Computed values

With r2SCAN, we obtain for Ba2LaTaO6 (space group R-3) a mean longitudinal polar phonon of 62 meV. With r2SCAN, we obtain for Ca3P4 (space group Fdd2) a mean longitudinal polar phonon of 33 meV. Calculations on Al2TeSe4 (space group I4/m) with r2SCAN+rVV10 and r2SCAN yield a mean longitudinal polar phonon of 27 meV. With r2SCAN+rVV10 and r2SCAN, we obtain for BaSe2 (space group C2/c) a mean longitudinal polar phonon of 16 meV. With r2SCAN, we obtain for SnGeO3 (space group R-3) a mean longitudinal polar phonon of 38 meV. With r2SCAN+rVV10 and r2SCAN, we obtain for SrLaAgTe3 (space group Cmcm) a mean longitudinal polar phonon of 17 meV.